With TPSS, we obtain for ordered Mg0.8Cd0.2Te (space group I-4m2) a cell volume (20 atoms) of 694.4 Å³. With r²SCAN+SOC, we obtain for BaZnSi3 (space group I4mm) a cell volume (Z = 2) of 205.7 Å³. Calculations on Cu3S2Cl2 (space group I2_13) with r2SCAN yield a cell volume of 571.2 Å³ and a number of formula units Z of 4. With r2SCAN, we obtain for Si2OS3 (space group P-31m) a cell volume (12 atoms) of 264.6 Å³.